First-principles data

Within PBEsol, Ga₃Cu₂ (P3̄m1) (+2.25% uniaxial strain along [0001]) is found to have a lowest zone-center optical phonon frequency (negative if imaginary) of 89.47 cm^-1.
Within BLYP, LaPbSbO6 (P312) (at 10 GPa) is found to have a lowest zone-center optical phonon frequency (negative if imaginary) of 70.77 cm^-1, a mean electronic dielectric constant ε∞ of 4.506, a static refractive index n(0) averaged over directions of 2.123 and a birefringence n∥ − n⊥ relative to the optic axis of -0.182.
RhLaTe (F4̄3m) was studied in PBEsol, where its lowest zone-center optical phonon frequency (negative if imaginary) equals 99.61 cm^-1 and its birefringence n∥ − n⊥ relative to the optic axis equals 0.000.
PtSn₂HfS₈ (C2/m) (-1.5% biaxial strain in the (100) plane) was studied in PET-OMAD-S (machine-learned potential), where its lowest zone-center optical phonon frequency (negative if imaginary) equals -50.12 cm^-1.